| compound | symmetry | system | functional | coherence (tunnelling) conductivity normalised to total κL at 300 K (BTE, MLIP force constants) [%] | fractional four-phonon scattering rate Γ4/Γ_tot of heat-carrying phonons at 300 K from the Boltzmann transport equation (BTE) using an ML interatomic potential [%] | phonon mean free path at which the normalized cumulative κL reaches 0.5 (BTE with an MLFF, T = 300 K) [nm] | MLIP lattice thermal conductivity in the a direction at 300 K from the phonon BTE [W/m-K] | phononic thermal conductivity κph parallel to the crystallographic b axis at 300 K from the BTE with a machine learning potential (MLP) [W/m-K] | phonon thermal conductivity along the c axis at 300 K from the BTE with an ML potential [W/m-K] |
|---|---|---|---|---|---|---|---|---|---|
| CsAlSi16 | Fd-3m | temperature: 300 | Boltzmann equation in PET-MAD, on a structure that the potential relaxed and DFT didn't | 3.15 | 7.4 | 56.0 | 9.86 | 9.86 | 9.86 |
| barium neodymium beryllium oxide (BaNd₂BeO₅) | I4/mcm | temperature: 300 | Boltzmann equation in PET-OMat, on a structure that the potential relaxed and DFT didn't | 10.61 | 5.8 | 24.2 | 4.17 | 4.17 | 4.89 |
| magnesium cadmium antimonide (MgCd₂Sb₂) | P4₂/nmc | temperature: 300 | Boltzmann equation in PET-MAD, on a structure that the potential relaxed and DFT didn't | 31.85 | 18.5 | 17.3 | 0.67 | 0.67 | 0.53 |
| beryllium gallium oxide (BeGa₂O₄) | Pnma | temperature: 300 | Boltzmann equation in PET-MAD, on a structure that the potential relaxed and DFT didn't | 5.00 | 4.0 | 43.2 | 6.98 | 10.81 | 13.93 |